Computed values

1. W3Ga [Pm-3n, no. 223]: PET-OMAD-S (machine-learned potential) conventional cell volume 121.3 Å³, number of atoms in the cell 8